First-principles data

| Crystal | Symmetry | System | Functional | Remark | Result |
|---|---|---|---|---|---|
| tetragonal SrSnTa2O7 | I-4m2 | conduction electrons | r2SCAN + SOC | The undoped crystal's own electrons and holes change the coefficient by 10 μV/K or more up to 10¹⁹ per cm³ at 900 K, and the second set's often at heavier doping and lower temperature too. Those values hang on the gap, and on giving electrons and holes the same relaxation time. r2SCAN usually makes a gap too narrow. HSE06 gives these bands a gap of 1.33 eV | 600 K Seebeck coefficient when doped to 1e+18 carriers per cubic centimeter -549 uV/K; 600 K Seebeck coefficient when doped to 1e+19 carriers per cubic centimeter -357 uV/K; 600 K Seebeck coefficient when doped to 1e+20 carriers per cubic centimeter -171 uV/K; 600 K Seebeck coefficient when doped to 1e+21 carriers per cubic centimeter -37 uV/K |
| NaCl-type calcium monoselenide | - | p-type carriers | r2SCAN + SOC | - | 600 K Seebeck coefficient when doped to 1e+18 carriers per cubic centimeter 578 uV/K; 600 K Seebeck coefficient when doped to 1e+19 carriers per cubic centimeter 381 uV/K; 600 K Seebeck coefficient when doped to 1e+20 carriers per cubic centimeter 194 uV/K; 600 K Seebeck coefficient when doped to 1e+21 carriers per cubic centimeter 69 uV/K |
| columbite-type magnesium metavanadate | - | p-type carriers | HSE06 + SOC | - | 600 K Seebeck coefficient when doped to 1e+18 carriers per cubic centimeter 738 uV/K; 600 K Seebeck coefficient when doped to 1e+19 carriers per cubic centimeter 540 uV/K; 600 K Seebeck coefficient when doped to 1e+20 carriers per cubic centimeter 343 uV/K; 600 K Seebeck coefficient when doped to 1e+21 carriers per cubic centimeter 162 uV/K |
| tetragonal BaMgO2 | P4/nmm | conduction electrons | r2SCAN + SOC | - | 600 K Seebeck coefficient when doped to 1e+18 carriers per cubic centimeter -511 uV/K; 600 K Seebeck coefficient when doped to 1e+19 carriers per cubic centimeter -315 uV/K; 600 K Seebeck coefficient when doped to 1e+20 carriers per cubic centimeter -138 uV/K |
| DySe2 | P4/nmm | holes | r2SCAN + SOC | The undoped crystal's own electrons and holes change the coefficient by 10 μV/K or more up to 10²⁰ per cm³ at 300 K, up to 10²¹ at 600 K and up to 10²¹ at 900 K, and the second set's often at heavier doping and lower temperature too. Those values hang on the overlap, and on giving electrons and holes the same relaxation time. r2SCAN can close a real gap | 600 K Seebeck coefficient when doped to 1e+18 carriers per cubic centimeter 1 uV/K; 600 K Seebeck coefficient when doped to 1e+19 carriers per cubic centimeter 1 uV/K; 600 K Seebeck coefficient when doped to 1e+20 carriers per cubic centimeter 1 uV/K; 600 K Seebeck coefficient when doped to 1e+21 carriers per cubic centimeter 0 uV/K |
| orthorhombic KCuHfS3 | Cmcm | p-type carriers | r2SCAN + SOC | The undoped crystal's own electrons and holes change the coefficient by 10 μV/K or more up to 10¹⁸ per cm³ at 900 K, and the second set's often at heavier doping and lower temperature too. Those values hang on the gap, and on giving electrons and holes the same relaxation time. r2SCAN usually makes a gap too narrow. HSE06 gives these bands a gap of 1.64 eV | 600 K Seebeck coefficient when doped to 1e+18 carriers per cubic centimeter 604 uV/K; 600 K Seebeck coefficient when doped to 1e+19 carriers per cubic centimeter 406 uV/K; 600 K Seebeck coefficient when doped to 1e+20 carriers per cubic centimeter 210 uV/K; 600 K Seebeck coefficient when doped to 1e+21 carriers per cubic centimeter 54 uV/K |
| rhombohedral Sr6CaHf(BO3)6 | R-3 | conduction electrons | HSE06 + SOC | - | 600 K Seebeck coefficient when doped to 1e+18 carriers per cubic centimeter -580 uV/K; 600 K Seebeck coefficient when doped to 1e+19 carriers per cubic centimeter -384 uV/K; 600 K Seebeck coefficient when doped to 1e+20 carriers per cubic centimeter -203 uV/K; 600 K Seebeck coefficient when doped to 1e+21 carriers per cubic centimeter -83 uV/K |
| cubic argentous oxide | Pn-3m | p-type carriers | r2SCAN + SOC | The undoped crystal's own electrons and holes change the coefficient by 10 μV/K or more up to 10¹⁹ per cm³ at 300 K, up to 10²⁰ at 600 K and up to 10²⁰ at 900 K, and the second set's often at heavier doping and lower temperature too. Those values, of which some even have their sign reversed, hang on the gap, and on giving electrons and holes the same relaxation time. r2SCAN usually makes a gap too narrow. HSE06 gives these bands a gap of 0.99 eV | 600 K Seebeck coefficient when doped to 1e+18 carriers per cubic centimeter -65 uV/K; 600 K Seebeck coefficient when doped to 1e+19 carriers per cubic centimeter 7 uV/K; 600 K Seebeck coefficient when doped to 1e+20 carriers per cubic centimeter 203 uV/K; 600 K Seebeck coefficient when doped to 1e+21 carriers per cubic centimeter 128 uV/K |
| monoclinic ZnGe2F6 | C2/c | conduction electrons | r2SCAN + SOC | - | 600 K Seebeck coefficient when doped to 1e+18 carriers per cubic centimeter -788 uV/K; 600 K Seebeck coefficient when doped to 1e+19 carriers per cubic centimeter -590 uV/K; 600 K Seebeck coefficient when doped to 1e+20 carriers per cubic centimeter -391 uV/K; 600 K Seebeck coefficient when doped to 1e+21 carriers per cubic centimeter -194 uV/K |
| cubic NbCoSn | F-43m | p-type carriers | HSE06 + SOC | - | 600 K Seebeck coefficient when doped to 1e+18 carriers per cubic centimeter 818 uV/K; 600 K Seebeck coefficient when doped to 1e+19 carriers per cubic centimeter 620 uV/K; 600 K Seebeck coefficient when doped to 1e+20 carriers per cubic centimeter 423 uV/K; 600 K Seebeck coefficient when doped to 1e+21 carriers per cubic centimeter 235 uV/K |
| alpha-PbO2-type germanium oxide | - | conduction electrons | HSE06 + SOC | - | 600 K Seebeck coefficient when doped to 1e+18 carriers per cubic centimeter -408 uV/K; 600 K Seebeck coefficient when doped to 1e+19 carriers per cubic centimeter -217 uV/K; 600 K Seebeck coefficient when doped to 1e+20 carriers per cubic centimeter -71 uV/K |
| hexagonal Ba4Ta2O9 | P63/m | p-type carriers | HSE06 + SOC | The holes are so heavy that they may hop rather than move in bands, which the calculation assumes | 600 K Seebeck coefficient when doped to 1e+18 carriers per cubic centimeter 793 uV/K; 600 K Seebeck coefficient when doped to 1e+19 carriers per cubic centimeter 595 uV/K; 600 K Seebeck coefficient when doped to 1e+20 carriers per cubic centimeter 396 uV/K; 600 K Seebeck coefficient when doped to 1e+21 carriers per cubic centimeter 198 uV/K |
| orthorhombic Na2ZnGe | Cmcm | p-type carriers | r2SCAN + SOC | The undoped crystal's own electrons and holes change the coefficient by 10 μV/K or more up to 10²⁰ per cm³ at 300 K, up to 10²⁰ at 600 K and up to 10²⁰ at 900 K, and the second set's often at heavier doping and lower temperature too. Those values, of which some even have their sign reversed, hang on the overlap, and on giving electrons and holes the same relaxation time. r2SCAN can close a real gap. HSE06 gives these bands no gap | 600 K Seebeck coefficient when doped to 1e+18 carriers per cubic centimeter -48 uV/K; 600 K Seebeck coefficient when doped to 1e+19 carriers per cubic centimeter -45 uV/K; 600 K Seebeck coefficient when doped to 1e+20 carriers per cubic centimeter -11 uV/K; 600 K Seebeck coefficient when doped to 1e+21 carriers per cubic centimeter 56 uV/K |
| NaCdSb | Pnma | holes | r2SCAN + SOC | The undoped crystal's own electrons and holes change the coefficient by 10 μV/K or more up to 10¹⁸ per cm³ at 300 K, up to 10¹⁹ at 600 K and up to 10²⁰ at 900 K, and the second set's often at heavier doping and lower temperature too. Those values, of which some even have their sign reversed, hang on the gap, and on giving electrons and holes the same relaxation time. r2SCAN usually makes a gap too narrow. HSE06 gives these bands a gap of 0.43 eV | 600 K Seebeck coefficient when doped to 1e+18 carriers per cubic centimeter -128 uV/K; 600 K Seebeck coefficient when doped to 1e+19 carriers per cubic centimeter 234 uV/K; 600 K Seebeck coefficient when doped to 1e+20 carriers per cubic centimeter 166 uV/K; 600 K Seebeck coefficient when doped to 1e+21 carriers per cubic centimeter 51 uV/K |
| orthorhombic Ca3Ga2As4 | Pnnm | conduction electrons | r2SCAN + SOC | The undoped crystal's own electrons and holes change the coefficient by 10 μV/K or more up to 10¹⁹ per cm³ at 900 K, and the second set's often at heavier doping and lower temperature too. Those values hang on the gap, and on giving electrons and holes the same relaxation time. r2SCAN usually makes a gap too narrow. HSE06 gives these bands a gap of 0.77 eV | 600 K Seebeck coefficient when doped to 1e+18 carriers per cubic centimeter -500 uV/K; 600 K Seebeck coefficient when doped to 1e+19 carriers per cubic centimeter -327 uV/K; 600 K Seebeck coefficient when doped to 1e+20 carriers per cubic centimeter -179 uV/K; 600 K Seebeck coefficient when doped to 1e+21 carriers per cubic centimeter -33 uV/K |
| cubic Sr4Al6O12Te | I-43m | conduction electrons | HSE06 + SOC | - | 600 K Seebeck coefficient when doped to 1e+18 carriers per cubic centimeter -459 uV/K; 600 K Seebeck coefficient when doped to 1e+19 carriers per cubic centimeter -265 uV/K; 600 K Seebeck coefficient when doped to 1e+20 carriers per cubic centimeter -101 uV/K |
| BaSb2Xe5F22 | Fmmm | electrons | r2SCAN + SOC | - | 600 K Seebeck coefficient when doped to 1e+18 carriers per cubic centimeter -624 uV/K; 600 K Seebeck coefficient when doped to 1e+19 carriers per cubic centimeter -427 uV/K; 600 K Seebeck coefficient when doped to 1e+20 carriers per cubic centimeter -233 uV/K; 600 K Seebeck coefficient when doped to 1e+21 carriers per cubic centimeter -54 uV/K |
| rhombohedral thorium nitride fluoride (ThNF) | R-3m | p-type carriers | r2SCAN + SOC | - | 600 K Seebeck coefficient when doped to 1e+18 carriers per cubic centimeter 703 uV/K; 600 K Seebeck coefficient when doped to 1e+19 carriers per cubic centimeter 505 uV/K; 600 K Seebeck coefficient when doped to 1e+20 carriers per cubic centimeter 307 uV/K; 600 K Seebeck coefficient when doped to 1e+21 carriers per cubic centimeter 113 uV/K |
| orthorhombic CaAgVO4 | Pnma | conduction electrons | HSE06 + SOC | - | 600 K Seebeck coefficient when doped to 1e+18 carriers per cubic centimeter -675 uV/K; 600 K Seebeck coefficient when doped to 1e+19 carriers per cubic centimeter -477 uV/K; 600 K Seebeck coefficient when doped to 1e+20 carriers per cubic centimeter -282 uV/K; 600 K Seebeck coefficient when doped to 1e+21 carriers per cubic centimeter -110 uV/K |
| monoclinic La3ONS2 | C2/m | p-type carriers | r2SCAN + SOC | - | 600 K Seebeck coefficient when doped to 1e+18 carriers per cubic centimeter 784 uV/K; 600 K Seebeck coefficient when doped to 1e+19 carriers per cubic centimeter 586 uV/K; 600 K Seebeck coefficient when doped to 1e+20 carriers per cubic centimeter 388 uV/K; 600 K Seebeck coefficient when doped to 1e+21 carriers per cubic centimeter 190 uV/K |
| clinopyroxene zinc metasilicate | C2/c | conduction electrons | r2SCAN + SOC | - | 600 K Seebeck coefficient when doped to 1e+18 carriers per cubic centimeter -474 uV/K; 600 K Seebeck coefficient when doped to 1e+19 carriers per cubic centimeter -279 uV/K; 600 K Seebeck coefficient when doped to 1e+20 carriers per cubic centimeter -110 uV/K |
| triclinic BaAg2GeSe3S | P1 | conduction electrons | HSE06 + SOC | - | 600 K Seebeck coefficient when doped to 1e+18 carriers per cubic centimeter -509 uV/K; 600 K Seebeck coefficient when doped to 1e+19 carriers per cubic centimeter -313 uV/K; 600 K Seebeck coefficient when doped to 1e+20 carriers per cubic centimeter -137 uV/K; 600 K Seebeck coefficient when doped to 1e+21 carriers per cubic centimeter -58 uV/K |
| rhombohedral Ga4AlSb5 | R3m | p-type carriers | HSE06 + SOC | - | 600 K Seebeck coefficient when doped to 1e+18 carriers per cubic centimeter 489 uV/K; 600 K Seebeck coefficient when doped to 1e+19 carriers per cubic centimeter 294 uV/K; 600 K Seebeck coefficient when doped to 1e+20 carriers per cubic centimeter 122 uV/K |
| monoclinic Ag2Zn3F8 | C2/m | p-type carriers | r2SCAN + SOC | The holes are so heavy that they may hop rather than move in bands, which the calculation assumes | 600 K Seebeck coefficient when doped to 1e+18 carriers per cubic centimeter 830 uV/K; 600 K Seebeck coefficient when doped to 1e+19 carriers per cubic centimeter 631 uV/K; 600 K Seebeck coefficient when doped to 1e+20 carriers per cubic centimeter 433 uV/K; 600 K Seebeck coefficient when doped to 1e+21 carriers per cubic centimeter 233 uV/K |